| crystal | space group | method | remark | result |
|---|---|---|---|---|
| C18H10I2N2O4 | P21/c | SCAN+rVV10 | doubtful: it relaxed to a cell whose proportions differ from the given one's by over 8% | cell volume 786.1 Å³; number of formula units Z 2 |
| Co5Si | Cmmm | GGA-PBEsol | - | cell volume (Z = 2) 123.5 Å³ |